| Crystal | Space group | Case | Method | Remark | Isotropic surface stress f (tensile positive) [N/m] |
|---|---|---|---|---|---|
| Cl2 Nd2 O7 Ta2 | C2/m | (100) surface, Cl (out of OCl) termination above Nd, O (out of OCl) and O | r²SCAN | 4f levels left out | 1.0 |
| Cs1 Nd1 O2 | P6_3/mmc | (0001) surface, half a layer of Cs termination above O | r²SCAN | - | 0.6 |